Simulation summary

orthorhombic CsPd5As3 [Cmcm, No. 63] by r2SCAN → net magnetic moment 0.00 μB/formula unit
SrSi(BO3)2 [R-3] by r2SCAN+rVV10 → net magnetic moment 0.00 μB/formula unit
tetragonal Pd2Au3 [P4/mmm, No. 123] by r2SCAN → net magnetic moment 0.00 μB/formula unit
Mg2Ni3F12 [R-3] by r2SCAN+U (remark: the magnetic order is undecided) → net magnetic moment 4.00 μB/formula unit